Computed values

When monoclinic IrYNa2O6 (space group P21/c) is calculated with DFT-r2SCAN, the E_hull is 48 meV/atom, the cohesive energy of the solid is 4.87 eV/atom, the D(EF) is 0.44 per eV per atom, the bare electronic specific heat coefficient γ is 10.3 mJ/(mol K²), the volumetric mass density is 5.60 g/cc and the SOC-corrected formation energy is -1.837 eV/atom.

When tetragonal Cu2AsO4 (space group I41/amd) is calculated with DFT-r2SCAN, the E_hull is 50 meV/atom, the cohesive energy of the solid is 4.10 eV/atom, the D(EF) is 0.40 per eV per atom, the bare electronic specific heat coefficient γ is 6.65 mJ/(mol K²) and the volumetric mass density is 5.57 g/cc.

We ran r2SCAN+rVV10 on Ba7In2SbN2 (space group Cmmm) and found that its E_hull is 38 meV/atom, its cohesive energy of the solid is 3.57 eV/atom, its D(EF) is 0.31 per eV per atom, its bare electronic specific heat coefficient γ is 8.9 mJ/(mol K²), its volumetric mass density is 5.56 g/cc and its SOC-corrected formation energy is -0.799 eV/atom.

We ran DFT-r2SCAN on monoclinic Zn3Au2Ti (space group C2/m) and found that its E_hull is 37 meV/atom, its cohesive energy of the solid is 2.92 eV/atom, its D(EF) is 0.35 per eV per atom, its bare electronic specific heat coefficient γ is 4.98 mJ/(mol K²), its volumetric mass density is 10.97 g/cc and its SOC-corrected formation energy is -0.289 eV/atom.